Computed values

- NiMn3Cr8S16 [R3m]: r²SCAN T_MF 291 K, Θ_CW -19 K
- C4H4CuN4O6 [Pmna]: r2SCAN+rVV10 T_MF 9.7 K, Θ_CW -9.6 K, bandwidth of spin-wave excitations 5.2 meV, maximum magnon velocity v_max 4.7 km s⁻¹
- stibivanite (VSb2O5) [No. 15]: r2SCAN+U T_MF 13 K, Θ_CW -13 K, bandwidth of spin-wave excitations 6.5 meV, maximum magnon velocity v_max 2.6 km s⁻¹
- Sc5Mg4Rh [No. 123]: r²SCAN T_MF 117 K, Θ_CW 107 K
- Mn2PdO6 [No. 12]: r2SCAN+U+rVV10 T_MF 112 K, bandwidth of spin-wave excitations 28 meV, maximum magnon velocity v_max 2.7 km s⁻¹
- Ba2CaAsO6 [No. 225]: r²SCAN T_MF 167 K, Θ_CW 167 K, bandwidth of spin-wave excitations 711 meV
- Cs4Mn2PdF12 [No. 141]: r2SCAN+U T_MF 7.2 K, Θ_CW -20 K, bandwidth of spin-wave excitations 1.8 meV
- MnAlF5 [C2/c]: r2SCAN+U T_MF 5.3 K, Θ_CW -6.5 K, bandwidth of spin-wave excitations 0.60 meV, maximum magnon velocity v_max 0.31 km s⁻¹, slowest magnon speed 0.02 km s⁻¹; vs experimental value: MnAlF5 (phase not stated): Curie-Weiss temperature -6 K (magnetic susceptibility)
- Cu2MgV2O8 [No. 14]: r2SCAN+U T_MF 15 K, Θ_CW -8.8 K, bandwidth of spin-wave excitations 9.0 meV, maximum magnon velocity v_max 3.7 km s⁻¹
- BaCaMnTe3 [Cmcm]: r²SCAN T_MF 150 K, Θ_CW -195 K, bandwidth of spin-wave excitations 18 meV, maximum magnon velocity v_max 12 km s⁻¹
- Bi2RuO6 [No. 12]: r²SCAN T_MF 555 K, Θ_CW -401 K, bandwidth of spin-wave excitations 277 meV, maximum magnon velocity v_max 160 km s⁻¹
- MgVGe [P4/nmm]: r²SCAN (remark: The state that began with all its spins parallel has lost its moments, and lies 51 meV per spin above this order in r2SCAN, which is far less than parallel spins do in the model. So its spins don't follow the model, and none of these values can be relied on) T_MF 325 K, Θ_CW -610 K, bandwidth of spin-wave excitations 331 meV, maximum magnon velocity v_max 130 km s⁻¹, slowest magnon speed 67 km s⁻¹
- CuGeO3 [No. 14]: r²SCAN T_MF 16 K, Θ_CW -5.9 K
- NiMn3O8 [No. 166]: r2SCAN+U+rVV10 T_MF 69 K, Θ_CW 68 K
- Sc3Si2 [No. 127]: r²SCAN T_MF 54 K, Θ_CW 52 K, bandwidth of spin-wave excitations 211 meV
- SrFe2AsP [I4mm]: r²SCAN T_MF 553 K, Θ_CW -1170 K, bandwidth of spin-wave excitations 367 meV, maximum magnon velocity v_max 110 km s⁻¹